Calculated properties

When Ag3Br8Mo (C222) is calculated with r²SCAN+U+rVV10, the formation enthalpy is -0.51 eV atom⁻¹.

When Al2CNb3 (P4132) is calculated with MS-PBEl, the formation enthalpy is -0.51 eV atom⁻¹.

We ran r²SCAN+rVV10 on ordered In1.75Al0.25Se5 (Cm) and found that its formation enthalpy is -0.46 eV atom⁻¹.

We ran r²SCAN+rVV10 on AsBrClSc2 (P3m1) and found that its formation enthalpy is -1.93 eV atom⁻¹.

When ordered Hg0.5Cd0.5O (C2/m) is calculated with r²SCANh, the formation enthalpy is -0.83 eV atom⁻¹.

When HfMg (P-3m1) is calculated with r²SCAN, the formation enthalpy is 0.04 eV atom⁻¹.

When La2Sn2Te (R-3m) is calculated with GGA-PBEsol, the formation enthalpy is -0.98 eV atom⁻¹.

We ran HSE on Ca2La2MgO12Ti3 (P1) and found that its formation enthalpy is -3.32 eV atom⁻¹.

When Sr13Rh2 (P-1) is calculated with r²SCAN, the formation enthalpy is -0.13 eV atom⁻¹.

We ran r²SCAN on G-phase Co16Ge7Hf6 and found that its formation enthalpy is -0.39 eV atom⁻¹.

When AuIn4Ni2 (R-3m) is calculated with r²SCAN, the formation enthalpy is -0.17 eV atom⁻¹.

We ran r²SCAN+rVV10 on Ag2I4Zn (Pmn21) and found that its formation enthalpy is -0.43 eV atom⁻¹.

We ran r²SCAN+rVV10 on C12H18N4O6 (P21/c) and found that its formation enthalpy is -0.26 eV atom⁻¹.

When Na2OSb2Ti2 (I4/mmm) is calculated with optB88-vdW, the formation enthalpy is -1.19 eV atom⁻¹.

When CCrInMo (P-6m2) is calculated with GGA-PBEsol, the formation enthalpy is -0.05 eV atom⁻¹.

We ran rMS-RPBEl on CLiTi2 (R3m) and found that its formation enthalpy is -0.37 eV atom⁻¹.